Calculated properties

Within PBE0, a beryllium substitutional on boron adjacent to a beryllium substitutional on boron (Be(B)–Be(B)) in hexagonal boron nitride is found to have a binding energy Eb (energy cost of separating the pair) for (Be(B)–Be(B))^{×} from Be(B)^{×} + Be(B)^{×} of 0.64 eV, a binding energy Eb (energy cost of separating the pair) for (Be(B)–Be(B))′ from Be(B)′ + Be(B)^{×} of 0.39 eV and a binding energy Eb (energy cost of separating the pair) for (Be(B)–Be(B))′′ from Be(B)′ + Be(B)′ of -1.21 eV.
F on O's site next to a vacancy of In in bixbyite In2O3 (space group Ia-3) was studied in PBE0 (remark: the host may rearrange around F_O–v_In(+1)), where its binding energy Eb (energy cost of separating the pair) for (F(O)–V(In))^{•} from F(O)^{•} + V(In)^{×} equals 0.84 eV.
Within HSE06 hybrid DFT, an aluminum substitutional on zinc adjacent to an indium substitutional on zinc (Al(Zn)–In(Zn)) in zinc-blende ZnSe is found to have a binding energy Eb (energy cost of separating the pair) for (Al(Zn)–In(Zn))^{••} from Al(Zn)^{•} + In(Zn)^{•} of -0.38 eV and a binding energy Eb (energy cost of separating the pair) for (Al(Zn)–In(Zn))^{×} from Al(Zn)^{•} + In(Zn)^{•} + 2 e⁻ of 0.07 eV.
Within r2SCAN meta-GGA, a vacancy of O next to a vacancy of Si in ZrSiO4 (space group I41/amd) (remark: v_O–v_Si can rearrange into a lower defect; v_Si can rearrange into a lower defect) is found to have a binding energy Eb (energy cost of separating the pair) for (V(O)–V(Si))′′ from V(O)^{••} + V(Si)′′′′ of 5.67 eV and a binding energy Eb (energy cost of separating the pair) for (V(O)–V(Si))′′′ from V(O)^{•} + V(Si)′′′′ of 3.51 eV.
Within HSE06 hybrid DFT, F on O's site next to Si on Ge's site in α-quartz GeO2 (space group P3121) is found to have a binding energy Eb (energy cost of separating the pair) for (F(O)–Si(Ge))^{•} from F(O)^{•} + Si(Ge)^{×} of 0.08 eV.
Within HSE06 hybrid DFT, F on C's site next to Mg on Si's site in 4H-SiC (space group P63mc) is found to have a binding energy Eb (energy cost of separating the pair) for (F(C)–Mg(Si))^{•} from F(C)^{•••} + Mg(Si)′′ of 4.30 eV and a binding energy Eb (energy cost of separating the pair) for (F(C)–Mg(Si))′ from F(C)^{•} + Mg(Si)′′ of 2.72 eV.
Within PBE0, a silver substitutional on zinc adjacent to a sulfur substitutional on oxygen (Ag(Zn)–S(O)) in wurtzite zinc oxide (space group P63mc, #186) (remark: the host may rearrange around S_O(+2)) is found to have a binding energy Eb (energy cost of separating the pair) for (Ag(Zn)–S(O))^{•••} from Ag(Zn)^{•} + S(O)^{••} of 2.41 eV.
Within HSE06 hybrid DFT, substitutional arsenic adjacent to a hydrogen interstitial defect (As(C)–H(i)) in diamond (carbon) (remark: As_C–H_i(+2) is lower with its parts further apart) is found to have a binding energy Eb (energy cost of separating the pair) for EF at the VBM of -1.16 eV.
Within PBE0, a niobium substitutional on zirconium adjacent to a vacancy on the zirconium sublattice (Nb(Zr)–V(Zr)) in baddeleyite (zirconia) (remark: v_Zr can rearrange into a lower defect) is found to have a binding energy Eb (energy cost of separating the pair) for (Nb(Zr)–V(Zr))′′′ from Nb(Zr)^{•} + V(Zr)′′′′ of 1.20 eV and a binding energy Eb (energy cost of separating the pair) for (Nb(Zr)–V(Zr))′′′′ from Nb(Zr)^{×} + V(Zr)′′′′ of 0.33 eV.
A scandium substitutional on hafnium adjacent to a scandium substitutional on hafnium (Sc(Hf)–Sc(Hf)) in polar orthorhombic hafnium oxide (space group Pca21, #29) was studied in HSE06 hybrid DFT, where its binding energy Eb (energy cost of separating the pair) for (Sc(Hf)–Sc(Hf))^{×} from Sc(Hf)^{×} + Sc(Hf)^{×} equals 1.05 eV and its binding energy Eb (energy cost of separating the pair) for (Sc(Hf)–Sc(Hf))′′ from Sc(Hf)′ + Sc(Hf)′ equals -0.17 eV.
A carbon substitutional on oxygen adjacent to a calcium substitutional on gallium (C(O)–Ca(Ga)) in monoclinic gallium oxide was studied in PBE0 (remark: the host may rearrange around C_O–Ca_Ga(+1); the host may rearrange around C_O(+2)), where its binding energy Eb (energy cost of separating the pair) for (C(O)–Ca(Ga))^{•} from C(O)^{••} + Ca(Ga)′ equals 1.08 eV.
A gallium substitutional on hafnium adjacent to a strontium substitutional on hafnium (Ga(Hf)–Sr(Hf)) in HZO (space group Pc, #7) (chemically ordered alloy) was studied in r2SCAN meta-GGA (remark: the host may rearrange around Ga_Hf–Sr_Hf(-1)), where its binding energy Eb (energy cost of separating the pair) for (Ga(Hf)–Sr(Hf))′ from Ga(Hf)′ + Sr(Hf)^{×} equals 1.31 eV.
Within HSE06 hybrid DFT, substitutional arsenic adjacent to substitutional arsenic (As(Si)–As(Si)) in diamond cubic silicon is found to have a binding energy Eb (energy cost of separating the pair) for (As(Si)–As(Si))^{••} from As(Si)^{•} + As(Si)^{•} of -0.72 eV, a binding energy Eb (energy cost of separating the pair) for (As(Si)–As(Si))^{•} from As(Si)^{•} + As(Si)^{•} + e⁻ of -0.14 eV and a binding energy Eb (energy cost of separating the pair) for (As(Si)–As(Si))^{×} from As(Si)^{•} + As(Si)^{•} + 2 e⁻ of 0.16 eV.
Within r2SCAN meta-GGA, a carbon substitutional on nitrogen adjacent to a vacancy on the nitrogen sublattice (C(N)–V(N)) in orthorhombic disilicon dinitride oxide (space group Cmc21, #36) (remark: C_N–v_N can rearrange into a lower defect; v_N(0) can rearrange into a lower defect; v_N can rearrange into a lower defect) is found to have a binding energy Eb (energy cost of separating the pair) for (C(N)–V(N))′ from C(N)′ + V(N)^{×} of 0.44 eV.
Within HSE06 hybrid DFT, a sulfur substitutional on phosphorus adjacent to a tellurium substitutional on phosphorus (S(P)–Te(P)) in zinc-blende gallium phosphide (remark: the host may rearrange around S_P–Te_P(0)) is found to have a binding energy Eb (energy cost of separating the pair) for (S(P)–Te(P))^{×} from S(P)^{•} + Te(P)^{•} + 2 e⁻ of 0.83 eV.
A gallium substitutional on magnesium adjacent to a gallium substitutional on magnesium (Ga(Mg)–Ga(Mg)) in rock-salt magnesium oxide was studied in PBE0, where its binding energy Eb (energy cost of separating the pair) for (Ga(Mg)–Ga(Mg))^{••} from Ga(Mg)^{•} + Ga(Mg)^{•} equals -0.43 eV, its binding energy Eb (energy cost of separating the pair) for (Ga(Mg)–Ga(Mg))^{×} from Ga(Mg)′ + Ga(Mg)^{•} equals 0.42 eV and its binding energy Eb (energy cost of separating the pair) for (Ga(Mg)–Ga(Mg))′′ from Ga(Mg)′ + Ga(Mg)′ equals -0.12 eV.